{"compound": "MoTe3", "space_group": "P21/c", "method": "r2SCAN+rVV10 shifted to the HSE06 gap", "calculated offset of the absorption onset above the band gap [eV]": 0.03, "photon energy hν at the 10 per micron onset of direct absorption [eV]": 0.87, "optical absorption coefficient for vertical transitions at a wavelength of 589 nm [per μm]": 34, "ideal PCE at 0.5 μm absorber thickness (direct transitions only) [%]": 13.5}
{"compound": "Rb3Al2As3", "space_group": "P21/m", "method": "r2SCAN+rVV10 shifted to the HSE06 gap", "calculated offset of the absorption onset above the band gap [eV]": 0.17, "photon energy hν at the 10 per micron onset of direct absorption [eV]": 2.55, "optical absorption coefficient for vertical transitions at a wavelength of 589 nm [per μm]": 0.0082, "ideal PCE at 0.5 μm absorber thickness (direct transitions only) [%]": 16.1}
{"compound": "Tl2Ca2USe6", "space_group": "C2/m", "method": "r2SCAN shifted to the HSE06 gap+SOC", "calculated offset of the absorption onset above the band gap [eV]": 0.21, "photon energy hν at the 10 per micron onset of direct absorption [eV]": 2.48, "optical absorption coefficient for vertical transitions at a wavelength of 589 nm [per μm]": 2.3, "ideal PCE at 0.5 μm absorber thickness (direct transitions only) [%]": 21.0}
{"compound": "CsLaFeZr6Cl18", "space_group": "P-31c", "method": "r2SCAN+rVV10 shifted to the HSE06 gap", "calculated offset of the absorption onset above the band gap [eV]": 0.06, "photon energy hν at the 10 per micron onset of direct absorption [eV]": 2.65, "optical absorption coefficient for vertical transitions at a wavelength of 589 nm [per μm]": 0.00, "ideal PCE at 0.5 μm absorber thickness (direct transitions only) [%]": 11.2}
{"compound": "ZnFeGeO4", "space_group": "P4122", "method": "r2SCAN+U shifted to the HSE06 gap", "calculated offset of the absorption onset above the band gap [eV]": 1.48, "photon energy hν at the 10 per micron onset of direct absorption [eV]": 5.07, "optical absorption coefficient for vertical transitions at a wavelength of 589 nm [per μm]": 0.00, "ideal PCE at 0.5 μm absorber thickness (direct transitions only) [%]": 1.7}
{"compound": "BaCaSi", "space_group": "P4/nmm", "method": "r2SCAN shifted to the HSE06 gap", "calculated offset of the absorption onset above the band gap [eV]": 0.01, "photon energy hν at the 10 per micron onset of direct absorption [eV]": 1.59, "optical absorption coefficient for vertical transitions at a wavelength of 589 nm [per μm]": 38, "ideal PCE at 0.5 μm absorber thickness (direct transitions only) [%]": 12.6}
{"compound": "LaInSe2", "space_group": "R-3m", "method": "r2SCAN+rVV10 shifted to the HSE06 gap", "calculated offset of the absorption onset above the band gap [eV]": 0.76, "photon energy hν at the 10 per micron onset of direct absorption [eV]": 2.84, "optical absorption coefficient for vertical transitions at a wavelength of 589 nm [per μm]": 0.00, "ideal PCE at 0.5 μm absorber thickness (direct transitions only) [%]": 10.9}
{"compound": "Ca3V5O12", "space_group": "C2/c", "method": "r2SCAN+U shifted to the HSE06 gap", "calculated offset of the absorption onset above the band gap [eV]": 0.03, "photon energy hν at the 10 per micron onset of direct absorption [eV]": 2.34, "optical absorption coefficient for vertical transitions at a wavelength of 589 nm [per μm]": 0.00, "ideal PCE at 0.5 μm absorber thickness (direct transitions only) [%]": 19.8}